* MoNbSe₄ in P6̄m2, hexagonal: rev-vdW-DF2 unit cell volume (Z = 1) 125.9 Å³, volume per atom 20.99 Å³
* K₃Fe₂P₃O₁₂ in C2/c, monoclinic: r²SCAN+U unit cell volume (Z = 8) 2274 Å³
* Zr₂Sr₃O₇ in I4/mmm, tetragonal: DFT-HSE06 unit cell volume 357.6 Å³, number of atoms in the cell 24
* Co₃IrGeSi₃ in R3, rhombohedral: DFT-PBEsol unit cell volume (hexagonal axes, 24 atoms) 278.9 Å³
* RuNiCuAl in P4mm: DFT-PBEsol unit cell volume (4 atoms) 48.77 Å³, volume per atom 12.19 Å³
* CsMgBr3 in P63/mmc: PET-MAD-S 1.6+D3(BJ) (machine-learned potential) unit cell volume (Z = 2) 319.5 Å³
* Cu₂HgAgLa₄Sb₈ in I4̄2m, tetragonal: DFT-PBEsol unit cell volume 811.3 Å³, number of formula units Z 2
* ZrGeO4 in Pmn21: DFT-r2SCAN unit cell volume (Z = 2) 133.3 Å³, volume per atom 11.11 Å³
* Si5C3Ge2 in Cm: PET-OMat-S (machine-learned potential) unit cell volume (20 atoms) 281.0 Å³, volume per atom 14.05 Å³
* AlYIn₂N₄ in Fmm2, orthorhombic: PET-OMat-S+D3(BJ) (machine-learned potential) unit cell volume (32 atoms) 470.0 Å³
* HfAg₂Rb₂S₄ in C222, orthorhombic: rMS-RPBEl unit cell volume (Z = 2) 532.7 Å³, volume per atom 29.59 Å³
* Fe3AlSi2 in P4/mmm: DFT-PBEsol unit cell volume (6 atoms) 64.18 Å³, volume per atom 10.70 Å³
* LuTlO₂ in R3̄m, rhombohedral: r²SCAN+rVV10 unit cell volume (hexagonal axes) 190.4 Å³, number of atoms in the cell 12
* CoMnP₂O₈ in P2₁/m, monoclinic: r²SCAN+U unit cell volume (24 atoms) 267.8 Å³, volume per atom 11.16 Å³
* MgInAlSe4 in I-4: PET-OMAD-S (machine-learned potential) unit cell volume 373.6 Å³, number of formula units Z 2
* Bi₂GeSe₄ in R3m, rhombohedral: vdW-DF-cx unit cell volume (hexagonal axes) 556.7 Å³, number of formula units Z 3, volume per atom 26.51 Å³